Calculated properties

* RbNa2 (P-3m1): LDA (remark: doubtful: it includes the strain energy of another functional's geometry) alloy formation energy referenced to the Im-3m phases of rubidium and sodium 41.98 meV per atom